First-principles data

NiGeF6 (R-3)
functional: r2SCAN+U, at 300 K with vibrations
vibrationally corrected r²SCAN+U equilibrium volume at room temperature: 11.78 Å³ per atom